Compound, Space group, Theory, Result
L10 PdZn, -, GGA-PBEsol, volume of the conventional unit cell 27.47 Å³; number of formula units Z 1
HfPbO4, Cmmm, LDA, volume of the conventional unit cell 154.6 Å³; number of formula units Z 2; volume per atom 12.88 Å³